At the r2SCAN meta-GGA level, monoclinic La3Cu2Si4 (C2/m, No. 12) shows a cell volume V of 375.8 Å³ and a number of atoms in the cell of 18.
According to optB86b-vdW, C40 vanadium disilicide (P6422, No. 181) has a cell volume V of 114.3 Å³ and a number of atoms in the cell of 9.
At the r²SCAN+rVV10 level, monoclinic C15H6F4Hg2N2O (P21, No. 4) shows a cell volume V of 743.4 Å³ and a number of atoms in the cell of 60.
According to PBE+U, ZrHfTi2O8 (P2) has a cell volume V of 159.5 Å³ and a number of formula units Z of 1.
At the PET-OMat-S (machine-learned potential) level, orthorhombic La3Pt2Ge2 (Immm, No. 71) shows a cell volume V of 358.0 Å³ and a number of atoms in the cell of 14.
At the r2SCAN meta-GGA level, chalcopyrite InAlAs2 shows a cell volume V (16 atoms) of 406.6 Å³.
At the r2SCAN meta-GGA level, LaGeSbO6 (P312) shows a cell volume V (9 atoms) of 119.4 Å³.
At the DFT (PBEsol) level, ZrTiSi2 (Pmmn) shows a cell volume V (8 atoms) of 129.5 Å³ and a volume per atom of 16.18 Å³.
At the r²SCAN+rVV10 level, monoclinic Na7Al2Sb5 (P21/m, No. 11) shows a cell volume V of 744.2 Å³ and a number of formula units Z of 2.
According to r²SCAN+SOC, orthorhombic niobium monoarsenide (Cmcm, No. 63) has a cell volume V (Z = 12) of 413.0 Å³ and a volume per atom of 17.21 Å³.
According to r2SCAN meta-GGA, orthorhombic RaPbF6 (Cmme, No. 67) has a cell volume V (32 atoms) of 517.1 Å³ and a volume per atom of 16.16 Å³.
According to HSE06 hybrid DFT, cubic Ba2IrN6 (Fm-3m, No. 225) has a cell volume V (Z = 4) of 539.8 Å³.
At the r²SCAN+rVV10 level, orthorhombic SrNi2Si (Pmmn, No. 59) shows a cell volume V of 145.0 Å³ and a number of atoms in the cell of 8.
According to r²SCAN+rVV10, tetragonal CaSc3Ge4Te4 (P4mm, No. 99) has a cell volume V of 278.4 Å³ and a number of atoms in the cell of 12.
According to r2SCAN meta-GGA, cubic TmHg (Pm-3m, No. 221) has a cell volume V of 48.18 Å³, a number of atoms in the cell of 2 and a volume per atom of 24.09 Å³.
At the r2SCAN meta-GGA level, tetragonal BaIn6Sn2 (P4/mmm, No. 123) shows a cell volume V (Z = 1) of 265.9 Å³.